{"compound": "Sr3Fe2O5", "space_group": "Cmmm", "method": "r²SCAN+U", "effective mass of electrons along the crystallographic c axis [m₀]": 0.23, "electron effective mass me* along the a direction [m₀]": 0.75}
{"compound": "Zr3Fe7B2", "space_group": "R-3m", "method": "r2SCAN", "log-log slope of magnetic moment versus volume": 1.31, "inverse volume compressibility [GPa]": 153}
{"compound": "Bi2Ta3S6", "space_group": "P63/mcm", "method": "r2SCAN", "6s-projected electron count per Bi site in the occupied bands": 1.9, "band center ε_6s − EF of occupied Bi states [eV]": -10.91, "6p-projected electron count per Bi site in the occupied bands": 2.8, "band center ε_6p − EF of occupied Bi states [eV]": -2.79, "5d-projected electron count per Ta site in the occupied bands": 4.0, "3p-projected electron count per S site in the occupied bands": 4.5}
{"compound": "AlN", "space_group": "P42/mnm", "system": "Mg on Al's site", "method": "r²SCAN with HSE06 band edges", "remark": "further charges may be stable", "E(-/0) - E_VBM [eV]": 1.13, "E_CBM - E(-/0) [eV]": 4.07, "measured": "AlN (P63mc): defect level above the valence band 630 meV, or 0.63 eV (for Mg, acceptor activation energy); AlN (wurtzite, P63mc): defect level above the valence band 510 meV (for Mg, acceptor activation energy)"}
{"compound": "TlBi2", "space_group": "P-3m1, #164", "method": "optB86b-vdW", "magnetic moment per atom [μB per atom]": 0.0}
{"compound": "CoNiP2", "space_group": "Pmc21", "method": "r2SCAN", "maximum spin moment within an atomic sphere [μB]": 0.34}
{"compound": "spinel CoCr2O4", "space_group": "Fd-3m", "method": "HSE06", "electronic part of the relative permittivity (εel)": 4.70, "optical index n": 2.17, "Δn": 0.000, "sub-gap reflectivity R": 0.136, "αe [Å³ per formula unit]": 9.59}
{"compound": "Ag3AuF12", "space_group": "P-1, #2", "method": "r2SCAN", "K/μ": 2.15, "P-wave velocity VP [km s⁻¹]": 2.63, "transverse speed of sound [km s⁻¹]": 1.41, "average speed of sound [km s⁻¹]": 1.57, "Debye temperature TD [K]": 193, "minimum lattice contribution to the thermal conductivity [W m⁻¹ K⁻¹]": 0.51}
{"compound": "SrPt3Al5", "space_group": "Cmcm", "method": "r2SCAN", "width of the photon-energy range with hyperbolic dispersion [eV]": 0.00, "avg. Im ε_inter for λ from 800 to 2500 nm": 37}
{"compound": "Hf2NiPt", "space_group": "Amm2, #38", "method": "r2SCAN", "optical dielectric constant (real part, 633 nm)": -2.2, "ε2 at 633 nm": 17}
{"compound": "amorphous TiO2", "system": "Ru on Ti's site, mean over sites, Fermi level at the valence band's top, against hcp Ru and ω-Ti", "method": "r2SCAN", "remark": "the same calculation in HSE06 failed its lab check; a learned potential made the glass", "formation energy of the defect with charge +2 [eV]": 5.09, "formation energy of the defect with charge +1 [eV]": 5.85, "formation energy of the defect with charge 0 [eV]": 7.40, "formation energy of the defect with charge -1 [eV]": 9.47, "formation energy of the defect with charge -2 [eV]": 12.02}
{"compound": "GeCPH6Cl3", "space_group": "P1, #1", "method": "r²SCAN+rVV10", "average volume per atom [Å3/atom]": 15}
{"compound": "monoclinic HfO2", "system": "nitrogen atom occupying an oxygen lattice site adjacent to a sulfur atom occupying an oxygen lattice site", "method": "r2SCAN", "remark": "the host may rearrange around N_O–S_O(+3); a level of N_O–S_O may be missing", "E_bind ((N_{O}–S_{O}) (q = +3) from N_{O} (q = +1) + S_{O} (q = +2), energy cost of separating the pair) [eV]": 2.24}
{"compound": "SrCaZnGa", "space_group": "Amm2, #38", "method": "r2SCAN", "electric field gradient Vzz at Ga [×10²¹ V/m²]": 8.35, "gallium electric field gradient (EFG) asymmetry parameter": 0.63, "magnitude of the Ga quadrupole coupling constant [MHz]": 34.5, "maximum gallium nuclear quadrupole resonance (NQR) frequency [MHz]": 18.4}
{"compound": "Mg2AuSn", "space_group": "P4/mmm, #123", "method": "r2SCAN", "DOS at the Fermi level [per eV per atom]": 0.32}
{"compound": "cubic NbRuSb(110)/cubic ZrO2(110) heterojunction", "method": "r²SCAN+rVV10 with HSE06 band edges", "hole barrier from NbRuSb into ZrO2 [eV]": 3.30, "electron barrier from ZrO2 into NbRuSb [eV]": -0.70}
{"compound": "(110) Fe4Al3Ge surface", "space_group": "P4/mmm, #123", "system": "terminated by Fe4Al3Ge over Fe4Al3Ge", "method": "r2SCAN", "surface energy σ [J m-2]": 1.3}
{"compound": "WMo3Se2S6", "space_group": "P-6m2, #187", "system": "T = 300 K", "method": "r²SCAN+rVV10", "median group velocity of heat-carrying phonons along the direction of lowest thermal conductivity [km s⁻¹]": 1.5, "median phonon scattering time for heat-carrying modes in the direction of poorest heat conduction [ps]": 82}
{"compound": "RbNa2CuS2", "space_group": "I4/mmm", "method": "HSE06", "calculated band gap Eg [eV]": 3.1}
{"compound": "Hf3TiZn2", "space_group": "P4/mmm, #123", "method": "r2SCAN", "minimum Hf–Zn interatomic distance [Å]": 2.87, "minimum Hf–Ti interatomic distance [Å]": 2.94}
{"compound": "a-SiN0.235 (mass density 2.289 g cm⁻³)", "method": "r²SCAN+rVV10", "remark": "a learned potential made the glass", "Young modulus [GPa]": 123.510, "average bond length [Å]": 2.208, "formation energy [eV atom⁻¹]": -0.089, "pressure [GPa]": -4.131}
{"compound": "Ti2RuZn", "space_group": "P4/mmm, #123", "method": "r2SCAN", "interband ε2 at 3 eV": 19, "interband ε2 at 5 eV": 13}
{"compound": "Sm2Co15Ga2", "space_group": "R-3m, #166", "method": "r2SCAN", "free-carrier plasma frequency [eV]": 3.17, "Fermi velocity vF (rms) [×10⁵ m/s]": 2.75, "ρ0λ product [×10⁻¹⁶ Ω m²]": 17.9, "ħω_p,min [eV]": 2.96, "plasma frequency along the direction where it is highest [eV]": 3.55, "resistivity–mean free path product along the best axis [×10⁻¹⁶ Ω m²]": 16.3}
{"compound": "La3GdO", "space_group": "Pm-3m, #221", "method": "r²SCAN+rVV10", "electric field gradient Vzz at La [×10²¹ V/m²]": -18.8, "lanthanum electric field gradient (EFG) asymmetry parameter": 0.07, "magnitude of the La quadrupole coupling constant [MHz]": 93.6, "maximum lanthanum nuclear quadrupole resonance (NQR) frequency [MHz]": 20.0, "electric field gradient Vzz at O [×10²¹ V/m²]": -0.09, "oxygen electric field gradient (EFG) asymmetry parameter": 0.00}